{"formula": "Sn3SiO5", "sg": "P21", "xc": "HSE06", "total magnetic moment per formula unit [μB]": 0.00}
{"formula": "Mg2ZrIn4", "sg": "I4/mmm", "xc": "r2SCAN+rVV10", "total magnetic moment per formula unit [μB]": 0.00}
{"formula": "SrRhAl2", "sg": "Cmcm", "xc": "r2SCAN", "total magnetic moment per formula unit [μB]": 0.00}
{"formula": "Ba3(AsO4)2", "sg": "R-3m", "xc": "HSE06", "total magnetic moment per formula unit [μB]": 0.00}
{"formula": "KCuP3O9", "sg": "P1", "xc": "r2SCAN+U", "total magnetic moment per formula unit [μB]": 1.00}
{"formula": "DyAlCO", "sg": "P63mc", "xc": "r2SCAN", "remark": "4f moments left out", "total magnetic moment per formula unit [μB]": 0.00}
{"formula": "FeSc2TaS6", "sg": "P-31m", "xc": "HSE06", "total magnetic moment per formula unit [μB]": 3.0}
{"formula": "Ce2Rh3Sn5", "sg": "Cmc21", "xc": "r2SCAN", "total magnetic moment per formula unit [μB]": 0.00}
{"formula": "P2O3", "sg": "P-1", "xc": "HSE06+D3", "total magnetic moment per formula unit [μB]": 0.00}
{"formula": "Ga3WN5", "sg": "Pca21", "xc": "r2SCAN", "total magnetic moment per formula unit [μB]": 0.00}
{"formula": "Ta2Co5B2P", "sg": "P4/mbm", "xc": "r2SCAN", "total magnetic moment per formula unit [μB]": 5.93}
{"formula": "epsilon-LiV2O5", "xc": "LDA", "total magnetic moment per formula unit [μB]": 0.00}
{"formula": "MgGaF5", "sg": "C2/c", "xc": "r2SCAN", "total magnetic moment per formula unit [μB]": 0.00}
{"formula": "Mg7Sn4", "sg": "Immm", "xc": "r2SCAN+rVV10", "total magnetic moment per formula unit [μB]": 0.00}
{"formula": "MnFeGaAs", "sg": "P21", "xc": "r2SCAN", "remark": "another spin order may be lower", "total magnetic moment per formula unit [μB]": 4.16}
{"formula": "AgCoF3", "sg": "C2/m", "xc": "r2SCAN+U", "remark": "the magnetic order is undecided", "total magnetic moment per formula unit [μB]": 3.0}